Q: What does HSE06+SOC give for electrons in anorpiment (As2S3) (P-1)?
A: The Seebeck coefficient at 300 K (doping 1e+19 per cm³) is -368 μV/K, the Seebeck coefficient at 300 K (doping 1e+20 per cm³) is -184 μV/K and the Seebeck coefficient at 300 K (doping 1e+21 per cm³) is -37 μV/K.

Q: What does r2SCAN+U give for Sr₅Fe₄MoO₁₅ (C2/m, no. 12)?
A: The Curie Weiss temperature is 244 K.